Computed values

r2SCAN run on CoGe in C2/m finished: orbital-resolved DOS at E_F for Co 3d (eV⁻¹ per Co atom) = 0.96, orbital-resolved DOS at E_F for Ge 4s (eV⁻¹ per Ge atom) = 0.080, orbital-resolved DOS at E_F for Ge 4p (eV⁻¹ per Ge atom) = 0.13